compound  symmetry  functional  remark  result
CF2ScY  P3m1, no. 156  r²SCAN  signs depend on the cell's orientation  linear electrooptic coefficient r22 (electronic only) -1.26 pm/V; linear electrooptic coefficient r33 (electronic only) -1.38 pm/V; linear electrooptic coefficient r51 (electronic only) 0.03 pm/V; linear electrooptic coefficient r13 (electronic only) 0.02 pm/V
orthorhombic BeN2Si  -  r²SCAN  signs depend on the cell's orientation  linear electrooptic coefficient r33 (electronic only) 0.09 pm/V; linear electrooptic coefficient r13 (electronic only) 0.24 pm/V; linear electrooptic coefficient r23 (electronic only) 0.23 pm/V; linear electrooptic coefficient r51 (electronic only) 0.24 pm/V; linear electrooptic coefficient r42 (electronic only) 0.22 pm/V
In7S10  R32  r²SCAN and r²SCAN+rVV10  signs depend on the cell's orientation  linear electrooptic coefficient r41 (electronic only) 0.00 pm/V; linear electrooptic coefficient r11 (electronic only) -0.65 pm/V
C3Sr3Te  P-6m2, no. 187  r²SCAN  signs depend on the cell's orientation  linear electrooptic coefficient r22 (electronic only) 1.85 pm/V
CaLaAlO4  I4mm  r²SCAN  signs depend on the cell's orientation  linear electrooptic coefficient r33 (electronic only) -0.48 pm/V; linear electrooptic coefficient r51 (electronic only) 0.41 pm/V; linear electrooptic coefficient r13 (electronic only) 0.42 pm/V
ZrOSe  P213  r²SCAN  signs depend on the cell's orientation  linear electrooptic coefficient r41 (electronic only) -2.20 pm/V
Ba3S4Sn  Pmm2, no. 25  r²SCAN and r²SCAN+rVV10  signs depend on the cell's orientation  linear electrooptic coefficient r51 (electronic only) 15.9 pm/V; linear electrooptic coefficient r13 (electronic only) 13.2 pm/V; linear electrooptic coefficient r33 (electronic only) 2.79 pm/V; linear electrooptic coefficient r23 (electronic only) 0.01 pm/V; linear electrooptic coefficient r42 (electronic only) 0.01 pm/V
O6Sb2TiZn  P1, no. 1  r²SCAN  signs depend on the cell's orientation  linear electrooptic coefficient r11 (electronic only) 1.52 pm/V; linear electrooptic coefficient r51 (electronic only) 0.83 pm/V; linear electrooptic coefficient r21 (electronic only) -0.15 pm/V; linear electrooptic coefficient r22 (electronic only) -0.55 pm/V; linear electrooptic coefficient r61 (electronic only) -0.36 pm/V; linear electrooptic coefficient r13 (electronic only) 0.70 pm/V
BaZn2Ti2O7  Imm2  r²SCAN  signs depend on the cell's orientation  linear electrooptic coefficient r51 (electronic only) 1.75 pm/V; linear electrooptic coefficient r42 (electronic only) 2.02 pm/V; linear electrooptic coefficient r23 (electronic only) 1.85 pm/V; linear electrooptic coefficient r13 (electronic only) 1.45 pm/V; linear electrooptic coefficient r33 (electronic only) -1.12 pm/V
AsO5P  P212121, no. 19  r²SCAN  signs depend on the cell's orientation  linear electrooptic coefficient r63 (electronic only) -0.12 pm/V; linear electrooptic coefficient r52 (electronic only) -0.11 pm/V; linear electrooptic coefficient r41 (electronic only) -0.12 pm/V
CdMgS2  P-4m2, no. 115  r²SCAN  signs depend on the cell's orientation  linear electrooptic coefficient r51 (electronic only) 1.25 pm/V; linear electrooptic coefficient r13 (electronic only) 1.24 pm/V
PdRuSb2Ti2  I-42d, no. 122  r²SCAN  signs depend on the cell's orientation  linear electrooptic coefficient r63 (electronic only) 0.28 pm/V; linear electrooptic coefficient r41 (electronic only) 0.28 pm/V
CaCu2S4Sn  I-42m, no. 121  r²SCAN  signs depend on the cell's orientation  linear electrooptic coefficient r41 (electronic only) 2.12 pm/V; linear electrooptic coefficient r63 (electronic only) 2.23 pm/V
MgSe2Zn  P3m1, no. 156  r²SCAN and r²SCAN+rVV10  signs depend on the cell's orientation  linear electrooptic coefficient r22 (electronic only) 1.20 pm/V; linear electrooptic coefficient r33 (electronic only) 1.07 pm/V; linear electrooptic coefficient r13 (electronic only) -0.63 pm/V; linear electrooptic coefficient r51 (electronic only) -0.64 pm/V
Mg5STe4  I-4m2, no. 119  r²SCAN and r²SCAN+rVV10  signs depend on the cell's orientation  linear electrooptic coefficient r13 (electronic only) 1.29 pm/V; linear electrooptic coefficient r51 (electronic only) 1.27 pm/V
Ba2HfO6Ti  P4mm, no. 99  r²SCAN  signs depend on the cell's orientation  linear electrooptic coefficient r51 (electronic only) 0.81 pm/V; linear electrooptic coefficient r33 (electronic only) 0.34 pm/V; linear electrooptic coefficient r13 (electronic only) 0.76 pm/V